{"compound": "LiSb2S4", "space_group": "Fd-3m, #227", "method": "r2SCAN+rVV10", "ωp (E ∥ a) [eV]": 2.34, "b-axis plasma frequency [eV]": 2.34, "c-axis plasma energy ħω_p [eV]": 2.34, "plasma frequency maximized over polarization directions [eV]": 2.34}